Calculations on Y$_{6}$Pd$_{5}$Ga (space group Cmmm) with r2SCAN meta-GGA yield a states at the Fermi level per eV per atom of its element (Y 4d) of 0.71, a states at the Fermi level per eV per atom of its element (Pd 4d) of 0.21, a states at the Fermi level per eV per atom of its element (Ga 4s) of 0.033 and a states at the Fermi level per eV per atom of its element (Ga 4p) of 0.73.
With r2SCAN meta-GGA, we obtain for Ba4Sr4Ca5 (space group I4/m) (remark: metallic, and in good metals electrons carry most of the heat) a bulk over shear modulus of 2.31, a longitudinal sound speed of 2.70 km/s, a transverse sound speed of 1.42 km/s, a mean sound speed of 1.58 km/s, a Debye temperature of 125 K and a minimum lattice thermal conductivity of 0.22 W/(m K).
Calculations on $\mathrm{Tl_{Pb}}$ in Pb$_{2}$ZrTiO$_{6}$ (space group P4mm) (in the growth environment that most promotes this defect) with r2SCAN with HSE06 band edges yield a formation energy with Fermi level at valence band top (charge +1) of 0.10 eV and a formation energy with Fermi level at valence band top (charge -1) of 1.79 eV.
Calculations on IrZnSn (space group P4/nmm) with r2SCAN meta-GGA yield a colour CIELAB (L*) of 73, a colour CIELAB (a*) of -1, a colour CIELAB (b*) of 0.00 and a colour CIELAB (C*) of 1.
Calculations on Ac$_{2}$FeSbO$_{7}$ (space group Imma) with r2SCAN+U yield a net moment of 0.0 μB/atom.
Calculations on Ag$_{6}$ZnIn$_{3}$ (space group P2$_{1}$/m) with r2SCAN meta-GGA yield a field gradient Vzz (Zn) of 1.90 ×10²¹ V/m², a field gradient's asymmetry (Zn) of 0.10, a quadrupole coupling size (Zn) of 5.59 MHz and a highest NQR line (Zn) of 1.67 MHz.
Calculations on lead iodide (0001) [4H polytype] with a PrMg (100) overlayer with r2SCAN+rVV10 (remark: this method failed a lab check: work of separation) yield a work of separation of 1.21 J/m².
Calculations on IrTaO$_{4}$ (space group I4$_{1}$md) with r2SCAN + SOC (remark: The undoped crystal's own electrons and holes change the coefficient by 10 μV/K or more up to 10¹⁸ per cm³ at 900 K, and the second set's often at heavier doping and lower temperature too. Those values hang on the gap, and on giving electrons and holes the same relaxation time. r2SCAN usually makes a gap too narrow. HSE06 gives these bands a gap of 2.34 eV) yield a undoped conductivity over relaxation time (600 K) of 6.4e-05 ×10¹⁸ per Ω m s and a undoped conductivity over relaxation time (900 K) of 0.0061 ×10¹⁸ per Ω m s.
Calculations on CoIn(BO$_{3}$)$_{2}$ (space group R$\bar{3}$) with r2SCAN+U yield a net moment of 0.0 μB/atom.
With r2SCAN + SOC, we obtain for positive charge carriers (holes) in Ca$_{2}$MgMoN$_{4}$ (space group Pmn2$_{1}$) a Seebeck coefficient at 300 K (doping 1e+18 per cm³) of 631 μV/K, a Seebeck coefficient at 300 K (doping 1e+19 per cm³) of 433 μV/K, a Seebeck coefficient at 300 K (doping 1e+20 per cm³) of 239 μV/K and a Seebeck coefficient at 300 K (doping 1e+21 per cm³) of 83 μV/K.
Calculations on CaYO$_{2}$(O$_{2}$) (space group Cm) with r2SCAN and HSE06 yield a highest polar longitudinal frequency of 1199 cm-1.
Calculations on B20 CoSi ([111] axis strained uniaxially by -1%) with HSE06 hybrid DFT yield a calculated band gap of 0.0 eV.